Calculated properties

compound  space group  theory  remark  result
hexagonal RbScTe2  P63/mmc, No. 194  r2SCAN+rVV10  -  unit-cell volume 270.2 Å³; number of atoms in the cell 8
rhombohedral BaSrSbBr  R3m, No. 160  PBEsol+D3(BJ)  -  volume of the conventional unit cell (hexagonal axes) 428.6 Å³; number of formula units Z 3
cubic KBaHgBi  F-43m, No. 216  r²SCAN  -  cell volume V (16 atoms) 594.4 Å³; volume per atom 37.15 Å³
tetragonal Pb2HfNbO6  P4/mmm, No. 123  MACE-MPA-0 (machine-learned potential)  -  volume of the conventional unit cell (Z = 1) 141.6 Å³; volume per atom 14.16 Å³
HfTaCo2  Fm-3m  r²SCAN  -  unit cell volume 241.9 Å³; number of atoms in the cell 16
orthorhombic CsGeIBr2  Cmcm, No. 63  r2SCAN+rVV10  -  unit-cell volume 745.6 Å³; number of atoms in the cell 20; volume per atom 37.28 Å³
rhombohedral Ga2Al3N3P2  R3m, No. 160  r²SCAN  -  unit cell volume (hexagonal axes) 425.9 Å³; number of formula units Z 3
stannite-type Ag2ZnGeSe4  -  HSE06  -  unit cell volume 402.4 Å³; number of formula units Z 2
orthorhombic AgAl3  Cmmm, No. 65  PET-OMAD-S (machine-learned potential)  -  cell volume V 130.3 Å³; number of formula units Z 2
hexagonal LaGeAl  P63/mmc, No. 194  r²SCAN  -  cell volume (Z = 2) 142.1 Å³
Mn6Bi3SeS2  C2/m  HSEsol  -  conventional cell volume (24 atoms) 510.0 Å³
monoclinic RaS2O7  C2/c, No. 15  r2SCAN+rVV10  -  unit cell volume 644.0 Å³; number of formula units Z 4
orthorhombic Hf2NbRh5  Pbam, No. 55  r²SCAN  -  unit-cell volume 254.2 Å³; number of atoms in the cell 16; volume per atom 15.89 Å³
orthorhombic Pr3NiSn7  Amm2, No. 38  r²SCAN  -  unit-cell volume (Z = 2) 573.3 Å³
Pb2FeNbO6  P4/mmm  CHGNet 0.3.0 (machine-learned potential)  not the ground state  cell volume (10 atoms) 133.3 Å³
cubic titania  Fm-3m, No. 225  vdW-DF-cx  -  cell volume V (12 atoms) 110.6 Å³; volume per atom 9.215 Å³
Co4FeNi3  Im-3m  HSE06  -  unit cell volume 186.1 Å³; number of atoms in the cell 16
CuBS2  P21  r²SCAN  -  unit-cell volume 126.3 Å³; number of atoms in the cell 8
NiCu2Sn2  P-6m2  HSE06  -  volume of the conventional unit cell (Z = 1) 81.81 Å³
MgZnO2  Cm  PBEsol  -  unit cell volume (8 atoms) 94.85 Å³
trigonal TiPt2Se6  P-3m1, No. 164  HSE06+D3(BJ)  -  conventional cell volume (9 atoms) 179.7 Å³; volume per atom 19.97 Å³
orthorhombic AuZnGa2  Cmcm, No. 63  HISS  -  conventional cell volume (16 atoms) 278.2 Å³; volume per atom 17.39 Å³
Sc2V2GeSi  P4mm  PET-OMat-S (machine-learned potential)  -  cell volume 101.5 Å³; number of formula units Z 1; volume per atom 16.92 Å³
hexagonal ZrIrSn  P-62c, No. 190  SCAN  -  volume of the unit cell (18 atoms) 341.1 Å³